DFT results

V6AuSb (Pm-3, No. 200)
functional: r²SCAN
ε2 at 3 eV excluding the intraband (Drude) term: 19
ε2 at 5 eV excluding the intraband (Drude) term: 8.1

CaLa2Cu (P4/mmm, No. 123)
functional: r²SCAN
ε2 at 3 eV excluding the intraband (Drude) term: 5.6
ε2 at 5 eV excluding the intraband (Drude) term: 4.8